| Crystal | Space group | Method | Result |
|---|---|---|---|
| Ge₂Hf₂Pd | C2/m | r2SCAN | reflectance (450 nm) 45 %; reflectance (550 nm) 51 %; reflectance (633 nm) 51 %; reflectance (650 nm) 51 % |
| cubic tin(IV) pyrophosphate | Pa-3 | r2SCAN | elastic constant (C11) 219 GPa; elastic constant (C12) 66.1 GPa; elastic constant (C44) 8.0 GPa |